Simulation summary

InGaTeO6 (P312) was studied in BEEF-vdW, where its volume of the unit cell equals 107.9 Å³ and its number of atoms in the cell equals 9. Within AM05, Sc$_6$BiSb$_2$S$_3$ (C2/m, #12) is found to have a volume of the conventional unit cell (Z = 2) of 500.1 Å³. UPdSb2 (P4/nmm) was studied in PBEsol+D3(BJ), where its volume of the unit cell equals 167.1 Å³ and its number of atoms in the cell equals 8. Within r²SCAN, tetragonal barium yttrium tantalate is found to have a cell volume (Z = 2) of 302.0 Å³. Heusler TiRu2Al (Fm-3m) was studied in GGA-PBEsol, where its conventional cell volume equals 218.8 Å³ and its number of atoms in the cell equals 16. Within r²SCAN+D3(BJ)-ATM, Zn$_2$PS$_4$ (I$\bar{4}$2m, #121) is found to have a volume of the conventional unit cell (14 atoms) of 281.8 Å³ and a volume per atom of 20.13 Å³. PbSnTe2 (Pmm2) was studied in LAK (remark: doubtful: it relaxed to a cell whose proportions differ from the given one's by over 8%), where its volume of the unit cell (Z = 1) equals 153.1 Å³ and its volume per atom equals 38.27 Å³. Hf2Ni4ZnAl (P-3m1) was studied in r²SCAN-L, where its unit cell volume (Z = 1) equals 113.8 Å³. rhombohedral SbI3 (R-3) was studied in vdW-DF3-opt2, where its unit cell volume (hexagonal axes) equals 971.5 Å³ and its number of formula units Z equals 6. Within mBEEF, rock-salt scandium monosulfide is found to have a cell volume V (8 atoms) of 143.6 Å³. Within r²SCAN, GdInWO$_6$ (Pna2$_1$, #33) is found to have a cell volume V (Z = 4) of 455.8 Å³. Nb$_2$Co$_8$NiGa (P3m1, #156) was studied in MACE-MPA-0 (machine-learned potential), where its volume of the conventional unit cell (12 atoms) equals 147.6 Å³. Na$_3$Lu$_4$Ti$_2$O$_8$ (R$\bar{3}$m, #166) was studied in r²SCAN, where its cell volume V (hexagonal axes, 51 atoms) equals 657.4 Å³. Within SCAN+rVV10, AuTePSe (R3m, #160) is found to have a unit cell volume (hexagonal axes, 12 atoms) of 308.8 Å³. Within EAM (force field), TiAu$_8$ (I4/mmm, #139) is found to have a cell volume of 310.0 Å³ and a number of atoms in the cell of 18. Within r²SCAN, Hf$_2$Pd$_7$Pt$_6$ (P6$_3$/mcm, #193) is found to have a volume of the unit cell of 466.8 Å³, a number of atoms in the cell of 30 and a volume per atom of 15.56 Å³. CaAuP (F$\bar{4}$3m, #216) was studied in GGA-PBEsol, where its unit cell volume (Z = 4) equals 257.3 Å³. Within r²SCAN, InAsO$_3$ (R3m, #160) is found to have a unit cell volume (hexagonal axes) of 233.7 Å³, a number of atoms in the cell of 15 and a volume per atom of 15.58 Å³. double perovskite Cs$_2$NaScBr$_6$ was studied in LDA, where its unit cell volume equals 1229 Å³, its number of formula units Z equals 4 and its volume per atom equals 30.73 Å³. Within r²SCAN+D4, silver antimonate (C2/m, #12) is found to have a cell volume (Z = 4) of 279.2 Å³ and a volume per atom of 13.96 Å³. Within AM05, Mg$_2$ZnBN$_3$ (P6$_3$/mmc, #194) is found to have a cell volume V (Z = 2) of 171.2 Å³ and a volume per atom of 12.23 Å³. Within r²SCAN+D4, La$_4$N$_3$ (R$\bar{3}$m, #166) is found to have a unit cell volume (hexagonal axes) of 458.0 Å³, a number of formula units Z of 3 and a volume per atom of 21.81 Å³. Ti$_3$Pt (P6$_3$/mmc, #194) was studied in HSE12s, where its unit-cell volume (8 atoms) equals 128.8 Å³ and its volume per atom equals 16.10 Å³. SrLa$_2$O$_2$(O$_2$)$_2$ (C2/m, #12) was studied in r²SCAN, where its cell volume (18 atoms) equals 264.8 Å³ and its volume per atom equals 14.71 Å³. Within HSE06, TlGeI$_3$ (R$\bar{3}$, #148) is found to have a unit cell volume (hexagonal axes) of 1390 Å³ and a number of atoms in the cell of 30. Cd3SeTe2 (P-3m1) was studied in GGA-PBEsol, where its unit-cell volume equals 152.2 Å³ and its number of atoms in the cell equals 6. Within MACE-MPA-0 (machine-learned potential), GaAl$_5$Sb$_6$ (Pmm2, #25) is found to have a volume of the conventional unit cell (12 atoms) of 358.7 Å³ and a volume per atom of 29.89 Å³. Within r²SCAN+rVV10, Cs$_2$AgCl$_3$ (Immm, #71) is found to have a conventional cell volume (12 atoms) of 416.2 Å³. Within PET-OMat-S (machine-learned potential), HfWN$_2$ (P$\bar{6}$m2, #187) is found to have a unit cell volume of 44.07 Å³ and a number of formula units Z of 1. Within r²SCAN, VAu$_2$N (C2/m, #12) is found to have a unit-cell volume (96 atoms) of 1296 Å³. Within GGA-PBEsol, ScLaSe3 (P21/m) is found to have a unit cell volume of 260.9 Å³ and a number of atoms in the cell of 10. Within r²SCAN, K$_6$HF$_5$ (C2/m, #12) is found to have a volume of the conventional unit cell of 461.8 Å³, a number of formula units Z of 2 and a volume per atom of 19.24 Å³.